{"formula": "Hf2Zr3N4", "sg": "C2/m", "case": "(010) surface", "xc": "RPBE", "remark": "on (010), with the saddle 2.63 eV below the gas", "barrier to splitting gaseous CO in RPBE [eV]": 0.00}